Simulation summary

[DFT-HSE06] hexagonal La₂O₃, N_{O}–Vac_{La} complex (remark: shallow levels aren't counted): min. stable charge state = -4 e
[DFT-HSE06] tetragonal rutile SnO₂, Vac_{O}–Vac_{Sn} complex (remark: v_O–v_Sn can rearrange into a lower defect; shallow levels aren't counted): min. stable charge state = -2 e
[DFT-HSE06] beta-Si3N4 (P63/m), Ge on Si's site next to Ge on Si's site (remark: Ge_Si–Ge_Si(-4) has rearranged away from the named sites; Ge_Si–Ge_Si(-4) may not be converged; some electrons of Ge_Si–Ge_Si(-4) may be the host's own; shallow levels aren't counted): min. stable charge state = -4 e
[DFT-HSE06] β-Ga₂O₃, Be_{Ga}–N_{O} complex (remark: shallow levels aren't counted): min. stable charge state = -2 e
[DFT-HSE06] 2H-MoS₂, N_{S}–O_{S} complex (remark: shallow levels aren't counted): min. stable charge state = -1 e
[DFT-HSE06] C-type Sc₂O₃, N_{O}–N_{O} complex (remark: shallow levels aren't counted): min. stable charge state = -2 e